{"compound": "Sc2PbSnO6", "space_group": "R3", "method": "optB88-vdW", "unit-cell volume (hexagonal axes, Z = 3) [Å³]": 397.3}
{"compound": "AlInGa2P3As", "space_group": "Ima2", "method": "GFN1-xTB (tight binding)", "unit-cell volume (32 atoms) [Å³]": 735.0}
{"compound": "BaBi2PdO5", "space_group": "P4/mbm", "method": "HSE06", "unit-cell volume [Å³]": 269.2, "number of atoms in the cell": 18}
{"compound": "NiWO4", "space_group": "P2/c", "method": "r2SCAN+U", "unit-cell volume [Å³]": 128.6, "number of atoms in the cell": 12}
{"compound": "Hf2Ti2C3N", "space_group": "R3m", "method": "PBE", "unit-cell volume (hexagonal axes, 24 atoms) [Å³]": 269.8, "volume per atom [Å³]": 11.24}
{"compound": "YSc2Pd3", "space_group": "P4/mmm", "method": "r2SCAN", "unit-cell volume (6 atoms) [Å³]": 114.5}
{"compound": "NbTi3O8", "space_group": "Cm", "method": "r2SCAN", "unit-cell volume (Z = 2) [Å³]": 296.6}
{"compound": "ZrTi2CuIn2", "space_group": "I4/mmm", "method": "PBEsol", "unit-cell volume (Z = 4) [Å³]": 428.0}
{"compound": "NaAgBi", "space_group": "P-6m2", "method": "r2SCAN+rVV10", "unit-cell volume [Å³]": 73.83, "number of atoms in the cell": 3}
{"compound": "ZrPdSb", "space_group": "P63mc", "method": "r2SCAN", "unit-cell volume (6 atoms) [Å³]": 120.5}
{"compound": "PbZn4SeTe4", "space_group": "R3m", "method": "PBEsol", "unit-cell volume (hexagonal axes) [Å³]": 884.6, "number of formula units Z": 3, "volume per atom [Å³]": 29.49}
{"compound": "Na2SmSbS4", "space_group": "P2/m", "method": "r2SCAN", "unit-cell volume (Z = 1) [Å³]": 186.2}